First-principles data

compound & symmetry & system & functional & calculated band gap [eV] & observed \\
\hline
GeSi$_{5}$ & C2/m & - & PW91 & 0.6 & - \\
KSn2AsBr2 & P-6m2 & (11-20) surface, 8.3 Å film & HSE06 & 1.0 & - \\
F$_{8}$ISb & P-1 & - & HSE06 & 3.9 & - \\
O$_{3}$Sb$_{2}$ & P2$_{1}$/m & - & HSE06 & 3.7 & O3Sb2 (senarmontite, Fd-3m): band gap 4.2 eV \\
BC$_{4}$SSi$_{4}$ & P3m1 & - & HSE06 & 1.9 & - \\
ZnBr2 & R-3m & - & r²SCAN+D3(BJ) & 3.7 & - \\
rock-salt ZrN & Fm-3m & +1.2% biaxial strain in the (001) plane & r²SCAN & 0.0 & unstrained ZrN (NaCl type, Fm-3m): band gap 0 eV (a metal, no gap) \\
C$_{4}$O$_{6}$Ti$_{7}$ & R-3m & - & HSE06 & 0.0 & - \\
Ac$_{2}$I$_{2}$O$_{4}$Th & I4/mmm & - & HSE06 & 4.9 & - \\
BCsSe$_{2}$ & P-6 & - & r²SCAN+rVV10 & 2.5 & - \\
MgZnC & F-43m & - & r²SCAN & 1.0 & - \\
As$_{3}$InTl$_{6}$ & P2$_{1}$/m & - & HSE06 & 0.0 & - \\